Simulation summary

- InGa<sub>2</sub>Al<sub>3</sub>P<sub>6</sub> (space group P-4m2, no. 115), under 1.5 GPa pressure: HSE06 calculated electronic band gap 2.24 eV
- Hf<sub>2</sub>Zr<sub>6</sub>ON (space group Fm-3m, no. 225): PBEsol calculated electronic band gap 0.00 eV
- FeGa2VO6 (space group C2/c): HSE06 calculated electronic band gap 1.26 eV
- CaGd<sub>2</sub>Te<sub>4</sub> (space group C2/m, no. 12): HSE06 calculated electronic band gap 1.55 eV
- Li2Mo(PO4)2 (space group Cc): HSE06 calculated electronic band gap 1.90 eV
- ferroelectric orthorhombic zirconia, [001]–[010] shear strain: +2.4%: ωB97X calculated electronic band gap 10.71 eV; vs observed: unstrained ZrO2 (phase not stated): band gap = 5.8 eV
- tetragonal lead titanate (space group P4mm, no. 99), (110) plane strained biaxially by +4.5%: SCAN+rVV10 calculated electronic band gap 2.02 eV
- NH<sub>4</sub>La(C<sub>2</sub>O<sub>4</sub>)(SO<sub>4</sub>)·H<sub>2</sub>O (space group P2<sub>1</sub>/c, no. 14): HSE06 calculated electronic band gap 5.24 eV
- W<sub>2</sub>Ti<sub>2</sub>S<sub>7</sub>Se (space group P3m1, no. 156): r²SCAN+D3(BJ) calculated electronic band gap 0.00 eV
- magnesium indium telluride (space group I4/m, no. 87): M08-HX calculated electronic band gap 3.63 eV
- Ta<sub>7</sub>S<sub>12</sub> (space group C2/m, no. 12): r²SCAN+rVV10 calculated electronic band gap 0.00 eV
- Sc3O (space group P6322), +1.5% biaxial strain in the (0001) plane, other dimensions held: HSE06 calculated electronic band gap 0.00 eV